DFT results

According to r2SCAN, CaGe4O9 (P321) has a magnetic moment of 0.00 μB per formula unit.